{"compound": "UPSe", "space_group": "P4/nmm", "method": "GGA-PBEsol", "unit cell volume (Z = 2) [Å³]": 118.2}
{"compound": "CuInSn", "space_group": "I4mm", "method": "rev-vdW-DF2", "unit cell volume [Å³]": 126.2, "number of atoms in the cell": 6, "volume per atom [Å³]": 21.04}
{"compound": "LiRaIr", "space_group": "P6₃/mmc", "method": "r²SCAN", "unit-cell volume [Å³]": 148.0, "number of formula units Z": 2}
{"compound": "AgAuNiSn", "space_group": "P3m1", "method": "GGA-PBEsol", "cell volume [Å³]": 67.97, "number of formula units Z": 1}
{"compound": "SrCuSF", "space_group": "P4/nmm", "method": "r²SCAN", "volume of the unit cell [Å³]": 134.0, "number of atoms in the cell": 8, "volume per atom [Å³]": 16.75}
{"compound": "W₃MoO₈", "space_group": "Pmm2", "method": "PET-OMAD-S+D3(BJ) (machine-learned potential)", "conventional cell volume [Å³]": 136.2, "number of formula units Z": 1, "volume per atom [Å³]": 11.35}
{"compound": "Rb2AgHoF6", "space_group": "P4/mcc", "method": "SevenNet-0 (machine-learned potential)", "unit-cell volume [Å³]": 401.6, "number of atoms in the cell": 20, "volume per atom [Å³]": 20.08}
{"compound": "beta-silicon nitride", "method": "PET-OMat-S (machine-learned potential)", "cell volume [Å³]": 148.6, "number of atoms in the cell": 14}
{"compound": "Ti₃FeIrGa₃", "space_group": "P6̄", "method": "BEEF-vdW", "unit cell volume (Z = 1) [Å³]": 122.7}
{"compound": "HfSiO4", "space_group": "I-4m2", "method": "GGA-PBEsol", "remark": "doubtful", "volume of the conventional unit cell (12 atoms) [Å³]": 136.7}
{"compound": "Sr2CrGeO6", "space_group": "P4/mmm", "method": "r2SCAN+U", "cell volume V (Z = 2) [Å³]": 221.8, "volume per atom [Å³]": 11.09}
{"compound": "NaYbP2S6", "space_group": "P-1", "method": "SCAN", "volume of the unit cell [Å³]": 445.2, "number of formula units Z": 2}
{"compound": "Li₄B₄TeSSe₆", "space_group": "P1", "method": "HSE", "volume of the conventional unit cell [Å³]": 283.8, "number of formula units Z": 1}
{"compound": "ordered Cd₀.₇₅Hg₀.₂₅S₀.₂₅Se₀.₇₅", "space_group": "Pm", "method": "HISS", "conventional cell volume (8 atoms) [Å³]": 221.5, "volume per atom [Å³]": 27.69}
{"compound": "BiSbS3", "space_group": "C2/m", "method": "PBE+D3(BJ)", "cell volume (20 atoms) [Å³]": 479.8}
{"compound": "Cd2Zn4Se3Te3", "space_group": "P3m1", "method": "GGA-PBEsol", "cell volume (12 atoms) [Å³]": 324.8, "volume per atom [Å³]": 27.06}
{"compound": "cubic calcium titanate", "space_group": "Pm3̄m", "method": "rigid-ion Morse (force field)", "cell volume V (Z = 1) [Å³]": 56.97}
{"compound": "TaS2", "space_group": "P63mc", "method": "optB86b-vdW", "unit cell volume [Å³]": 233.6, "number of atoms in the cell": 12}
{"compound": "IrPd2NiSi4", "space_group": "Pm", "method": "GGA-PBE", "conventional cell volume (8 atoms) [Å³]": 114.0}
{"compound": "KGeP", "space_group": "P3m1", "method": "MS2", "volume of the conventional unit cell (3 atoms) [Å³]": 75.43}
{"compound": "In3BP4", "space_group": "P-43m", "method": "rSCAN", "unit-cell volume (8 atoms) [Å³]": 171.6, "volume per atom [Å³]": 21.45}
{"compound": "SnCl₂F", "space_group": "I4/mmm", "method": "PBEsol+D3(BJ)", "volume of the unit cell (Z = 4) [Å³]": 460.6}
{"compound": "Sr₂CoAuN", "space_group": "P4/mmm", "method": "PET-OMat-S (machine-learned potential)", "volume of the conventional unit cell [Å³]": 105.4, "number of formula units Z": 1, "volume per atom [Å³]": 21.08}
{"compound": "SnGeO₄", "space_group": "F4̄3m", "method": "r²SCAN", "unit-cell volume [Å³]": 589.3, "number of formula units Z": 4}